{"formula": "SrPb2CrF8", "sg": "P-1", "xc": "r²SCAN+U", "cell volume (Z = 1) [Å³]": 194.4}
{"formula": "La4Zn4AsP3", "sg": "Imm2", "xc": "r2SCAN", "cell volume [Å³]": 511.7, "number of formula units Z": 2, "volume per atom [Å³]": 21.32}
{"formula": "natisite-type Li₂TiSiO₅", "xc": "r2SCAN", "cell volume (Z = 2) [Å³]": 181.0, "volume per atom [Å³]": 10.06}
{"formula": "EuSbO₄", "sg": "#14", "xc": "r2SCAN", "cell volume (12 atoms) [Å³]": 152.9}
{"formula": "Y₃AlN₄", "sg": "#221", "xc": "SevenNet-l3i5 (machine-learned potential)", "cell volume [Å³]": 110.3, "number of formula units Z": 1, "volume per atom [Å³]": 13.79}
{"formula": "BaPd2Sb2", "sg": "P4/nmm", "xc": "PET-OMat-S (machine-learned potential)", "cell volume [Å³]": 250.5, "number of formula units Z": 2}
{"formula": "Hf₆PdTe₂", "sg": "#189", "xc": "r2SCAN", "cell volume (Z = 1) [Å³]": 189.5, "volume per atom [Å³]": 21.05}
{"formula": "RuIrSb₅Te", "sg": "#12", "xc": "r2SCAN", "cell volume [Å³]": 812.8, "number of formula units Z": 4, "volume per atom [Å³]": 25.40}
{"formula": "ZrSe₂S", "sg": "#11", "xc": "r²SCAN+rVV10", "cell volume (8 atoms) [Å³]": 182.0}
{"formula": "Co(H2PO2)Cl·H2O", "sg": "Pbca", "xc": "r²SCAN+U+rVV10", "cell volume [Å³]": 893.6, "number of formula units Z": 8}
{"formula": "cubic perovskite SrTiO₃", "xc": "r2SCAN", "cell volume (Z = 1) [Å³]": 59.93}
{"formula": "LiZn₂BO₄", "sg": "#82", "xc": "r2SCAN", "cell volume (16 atoms) [Å³]": 148.5, "volume per atom [Å³]": 9.280}
{"formula": "Sr₈Al₁₂PoO₂₄Se", "sg": "#215", "xc": "HSE06", "cell volume [Å³]": 822.0, "number of atoms in the cell": 46}
{"formula": "CoTeBr", "sg": "#12", "xc": "r²SCAN+rVV10", "cell volume [Å³]": 278.2, "number of atoms in the cell": 12}
{"formula": "MnCoF₄", "sg": "#65", "xc": "PET-OMat-S (machine-learned potential)", "remark": "not the ground state", "cell volume [Å³]": 155.3, "number of atoms in the cell": 12}
{"formula": "Ga₂Ge₂O₇", "sg": "#227", "xc": "r²SCAN+D3(BJ)", "cell volume (Z = 8) [Å³]": 835.0}
{"formula": "L10 TaIr", "xc": "r2SCAN", "cell volume (Z = 1) [Å³]": 31.68}
{"formula": "Ga2NSb", "sg": "Pmc21", "xc": "HSE06", "cell volume (8 atoms) [Å³]": 149.3}
{"formula": "Ca4Bi2Sb", "sg": "I4/mcm", "xc": "PBE", "cell volume [Å³]": 927.9, "number of atoms in the cell": 28}
{"formula": "Sr₂Ti₂Bi₂OF₂", "sg": "#139", "xc": "PET-OMat-S (machine-learned potential)", "cell volume [Å³]": 378.1, "number of atoms in the cell": 18}
{"formula": "Na₂HgSnSe₄", "sg": "#121", "xc": "r2SCAN", "cell volume (16 atoms) [Å³]": 412.7}
{"formula": "HfZr3O8", "sg": "P-4m2", "xc": "PBE", "cell volume [Å³]": 136.9, "number of formula units Z": 1, "volume per atom [Å³]": 11.41}
{"formula": "In₂TeSe", "sg": "#156", "xc": "r²SCAN+D3(BJ)", "cell volume [Å³]": 261.2, "number of formula units Z": 2, "volume per atom [Å³]": 32.65}
{"formula": "In2VCl5Br", "sg": "I4mm", "xc": "PBEsol", "cell volume (18 atoms) [Å³]": 448.3}